Calculated properties

amorphous Dy0.8Si0.2O1.6 on GaN by r2SCAN with hybrid band edges (remark: a learned potential made the glass; 4f levels left out) → valence band offset of GaN with respect to Dy<sub>0.8</sub>Si<sub>0.2</sub>O<sub>1.6</sub> 0.889 eV
Te3SeO8 in P-1, Se vacancy, in the growth that favours it most by r2SCAN+rVV10 with HSE06 band edges (remark: further charges may be stable; From another starting structure this defect rearranged the whole cell, so a lower form exists, its energies are upper limits, and its levels may be wrong) → defect formation energy ΔH<sub>D</sub>,q (q = +1, E<sub>F</sub> = E<sub>V</sub>) 3.07 eV, defect formation energy ΔH<sub>D</sub>,q (q = 0, E<sub>F</sub> = E<sub>V</sub>) 3.72 eV, defect formation energy ΔH<sub>D</sub>,q (q = -1, E<sub>F</sub> = E<sub>V</sub>) 5.41 eV, defect formation energy ΔH<sub>D</sub>,q (q = -2, E<sub>F</sub> = E<sub>V</sub>) 6.97 eV, defect formation energy ΔH<sub>D</sub>,q (q = -4, E<sub>F</sub> = E<sub>V</sub>) 10.56 eV